Task: estimate the r2SCAN+rVV10 result for CuNb2Te4 (P3m1).
Answer: Cu 3d partial density of states at the Fermi level per eV per Cu atom 0.076, Nb 4d partial density of states at the Fermi level per eV per Nb atom 1.24, Te 5s partial density of states at the Fermi level per eV per Te atom 0.010 and Te 5p partial density of states at the Fermi level per eV per Te atom 0.15

Q: What does r2SCAN give for La2Ir3ZnSn4 (P-4m2)?
A: The La 5d partial density of states at the Fermi level per eV per La atom is 0.71, the La 4f partial density of states at the Fermi level per eV per La atom is 0.095, the Ir 5d partial density of states at the Fermi level per eV per Ir atom is 0.63, the Zn 3d partial density of states at the Fermi level per eV per Zn atom is 0.014, the Sn 5s partial density of states at the Fermi level per eV per Sn atom is 0.031 and the Sn 5p partial density of states at the Fermi level per eV per Sn atom is 0.41.

Task: estimate the r2SCAN result for orthorhombic Pd6Au5Al (Cmmm).
Answer: Pd 4d partial density of states at the Fermi level per eV per Pd atom 0.23, Au 5d partial density of states at the Fermi level per eV per Au atom 0.12 and Al 3p partial density of states at the Fermi level per eV per Al atom 0.24

Task: estimate the r2SCAN result for tetragonal Hf2MoGa (P4/mmm).
Answer: Hf 5d partial density of states at the Fermi level per eV per Hf atom 0.46, Mo 4d partial density of states at the Fermi level per eV per Mo atom 0.43, Ga 4s partial density of states at the Fermi level per eV per Ga atom 0.014 and Ga 4p partial density of states at the Fermi level per eV per Ga atom 0.21

Task: estimate the r2SCAN+U+rVV10 result for Rb3Cu2Br2Cl5 (I4/mmm).
Answer: Cu 3d partial density of states at the Fermi level per eV per Cu atom 0.37, Br 4p partial density of states at the Fermi level per eV per Br atom 0.088 and Cl 3p partial density of states at the Fermi level per eV per Cl atom 0.16

Task: estimate the r2SCAN result for tetragonal Sr2MnPt3Sb4 (P-4m2).
Answer: Sr 4d partial density of states at the Fermi level per eV per Sr atom 0.18, Mn 3d partial density of states at the Fermi level per eV per Mn atom 0.37, Pt 5d partial density of states at the Fermi level per eV per Pt atom 0.25, Sb 5s partial density of states at the Fermi level per eV per Sb atom 0.034 and Sb 5p partial density of states at the Fermi level per eV per Sb atom 0.30

Q: What does r2SCAN give for orthorhombic HfTaP (Pnma)?
A: The Hf 5d partial density of states at the Fermi level per eV per Hf atom is 0.59, the Ta 5d partial density of states at the Fermi level per eV per Ta atom is 0.56 and the P 3p partial density of states at the Fermi level per eV per P atom is 0.093.

Q: What does r2SCAN give for monoclinic Pd2Cu5Ag2 (C2/m)?
A: The Pd 4d partial density of states at the Fermi level per eV per Pd atom is 0.23, the Cu 3d partial density of states at the Fermi level per eV per Cu atom is 0.097 and the Ag 4d partial density of states at the Fermi level per eV per Ag atom is 0.048.

Q: What does r2SCAN give for Ta14WSn (Cmmm)?
A: The Ta 5d partial density of states at the Fermi level per eV per Ta atom is 0.97, the W 5d partial density of states at the Fermi level per eV per W atom is 0.51, the Sn 5s partial density of states at the Fermi level per eV per Sn atom is 0.055 and the Sn 5p partial density of states at the Fermi level per eV per Sn atom is 0.23.

Task: estimate the r2SCAN result for cubic TiAu2Zn (Fm-3m).
Answer: Ti 3d partial density of states at the Fermi level per eV per Ti atom 1.39, Au 5d partial density of states at the Fermi level per eV per Au atom 0.11 and Zn 3d partial density of states at the Fermi level per eV per Zn atom 0.006

Q: What does r2SCAN give for Sc6Rh5 (Immm)?
A: The Sc 3d partial density of states at the Fermi level per eV per Sc atom is 0.52 and the Rh 4d partial density of states at the Fermi level per eV per Rh atom is 0.15.

Q: What does r2SCAN give for tetragonal BaAuAlGe2 (I4mm)?
A: The Ba 5d partial density of states at the Fermi level per eV per Ba atom is 0.24, the Au 5d partial density of states at the Fermi level per eV per Au atom is 0.097, the Al 3p partial density of states at the Fermi level per eV per Al atom is 0.22, the Ge 4s partial density of states at the Fermi level per eV per Ge atom is 0.045 and the Ge 4p partial density of states at the Fermi level per eV per Ge atom is 0.36.

Q: What does r2SCAN give for tetragonal PdZn3 (I4/mmm)?
A: The Pd 4d partial density of states at the Fermi level per eV per Pd atom is 0.12 and the Zn 3d partial density of states at the Fermi level per eV per Zn atom is 0.005.

Task: estimate the r2SCAN+rVV10 result for monoclinic NiCrTe4 (C2/m).
Answer: Ni 3d partial density of states at the Fermi level per eV per Ni atom 0.26, Cr 3d partial density of states at the Fermi level per eV per Cr atom 0.21, Te 5s partial density of states at the Fermi level per eV per Te atom 0.011 and Te 5p partial density of states at the Fermi level per eV per Te atom 0.41

Task: estimate the r2SCAN result for hexagonal Ti4CuGaN2 (P-6m2).
Answer: Ti 3d partial density of states at the Fermi level per eV per Ti atom 0.85, Cu 3d partial density of states at the Fermi level per eV per Cu atom 0.22, Ga 4s partial density of states at the Fermi level per eV per Ga atom 0.011, Ga 4p partial density of states at the Fermi level per eV per Ga atom 0.13 and N 2p partial density of states at the Fermi level per eV per N atom 0.055

Q: What does r2SCAN give for orthorhombic NiCu3 (Cmmm)?
A: The Ni 3d partial density of states at the Fermi level per eV per Ni atom is 0.88 and the Cu 3d partial density of states at the Fermi level per eV per Cu atom is 0.13.